Calculated properties

With r2SCAN meta-GGA, we obtain for triclinic BaBeNpN₃ [P1̄, #2] a mean electron mass of 1.00 m_e.
With r2SCAN+U, we obtain for monoclinic Lu₂NiMnO₆ [P2₁/c, #14] a mean electron mass of 2.70 m_e.
Calculations on alpha-Fe₂O(PO₄) with r2SCAN+U yield a mean electron mass of 39.00 m_e.
Calculations on C11H11NO3 [P-1] with r2SCAN+rVV10 yield a mean electron mass of 3.40 m_e.